| Crystal | Symmetry | Method | Result |
|---|---|---|---|
| CoSnCl$_5$F | P1 | r²SCAN | unit cell volume (Z = 1) 171.9 Å³ |
| ordered Ba$_{0.5}$Ca$_{0.5}$Mg$_2$As$_2$ | Cmmm | r²SCAN | unit cell volume (20 atoms) 491.8 Å³ |
| Hg$_2$GeSiS$_4$ | I$\bar{4}$2m | r²SCAN+rVV10 | conventional cell volume 419.2 Å³; number of formula units Z 2 |
| Pd2GeSi | P4mm | GGA-PBEsol | unit cell volume (4 atoms) 58.77 Å³ |